Calculated properties

cubic VRh<sub>3</sub> in #221, +1.5% uniaxial deformation along [111], cell otherwise fixed / PBEsol+DMFT / largest lasting moment of a d shell in the paramagnet 0.131 μB / largest instantaneous moment of a d shell 1.866 μB / mass enhancement of the quasiparticles 1.207
monoclinic InBr<sub>3</sub> (indium(III) bromide) in #12 / HSE06 hybrid DFT / electronic permittivity 3.74 / refractive index 1.93 / birefringence 0.131 / reflectance below the gap 0.101 / electronic polarisability 14.1 Å³ per formula unit
Ra2EuSbO6 in Fm-3m / r2SCAN meta-GGA / electron density of states mass 3.1 m_e / effective density of conduction states at 300 K 1.4e+20 per cm³ / distance to the next conduction band of its spin 4.16 eV / distance to the conduction bottom of the other spin 3.67 eV / hole mass 2.1 m_e / hole density of states mass 3.5 m_e
tetragonal WPt<sub>9</sub>Ga<sub>2</sub> in #123 / r2SCAN meta-GGA / volume 15.1 Å³/atom